Within r2SCAN, ordered Cd0.75Zn0.25O (#31) is found to have a rms displacement along one axis at 0 K (Cd) of 0.042 Å, a rms displacement along one axis at 0 K (Zn) of 0.044 Å and a rms displacement along one axis at 0 K (O) of 0.058 Å.

K2CoV2O7 (P-421m) was studied in r2SCAN, where its largest spin moment on one atom equals 2.512 μB.

A carbon-for-nitrogen substitution in CuPN2 (#122) (in equilibrium with the host's decomposition products) was studied in r2SCAN with HSE06 band edges, where its formation energy with Fermi level in mid gap equals 1.77 eV.

Within HSE06 + SOC, holes in Hg2CdTe2Se (Cmc21) is found to have a Seebeck coefficient at 900 K (doping 1e+18 per cm³) of -124 μV/K, a Seebeck coefficient at 900 K (doping 1e+19 per cm³) of 189 μV/K, a Seebeck coefficient at 900 K (doping 1e+20 per cm³) of 225 μV/K and a Seebeck coefficient at 900 K (doping 1e+21 per cm³) of 77 μV/K.

Within HSE06 + SOC, Zn0.25Mg0.75S/Ge on Ge(110) (remark: this method failed a lab check: barrier for electrons) is found to have an electron barrier from the first layer into the second of -0.292 eV.

Cs3PbMn2Br9 (P-3m1) was studied in r2SCAN+U+rVV10, where its net magnetic moment equals 0.0 μB/atom.

Within r2SCAN, the 4d core orbital of lutetium in zircon-type lutetium orthovanadate (reference: lutetium, in space group 194) is found to have a binding energy shift of -1.59 eV, an initial state part of the shift of -3.65 eV and a screening part of the shift of 2.06 eV.

Within r2SCAN+rVV10 with HSE06 band edges, a film of body-centered cubic Na(110) on monoclinic V2O5(001) (remark: this method failed a lab check: a barrier's change between two metals on one substrate) is found to have an electron barrier of 0.27 eV and a hole barrier of 2.56 eV.

Within r2SCAN+rVV10, La2N2S (C2/c) is found to have a density of 5.94 g/cm³, an energy above competing phases of -53 meV/atom and a cohesive energy of 6.07 eV/atom.

Within HISS, neutral antisite aluminum on the magnesium sublattice in a sheet of Mg2Al2S2Se3 (supercell of 36 atoms) is found to have a calculated widest gap near the Fermi level of 2.542 eV and a calculated gap between filled and empty levels of 0.000 eV.

Within linear response in r2SCAN, B19 MoRh (#51) (spin-orbit: if heavy) is found to have an electron-phonon coupling λ of 0.62.

Within r2SCAN with HSE06 band edges, a zirconium-for-scandium substitution in KSc2F7 (#65) is found to have a transition level above valence band (+1/0) of 7.17 eV and a transition level below conduction band (+1/0) of 1.17 eV.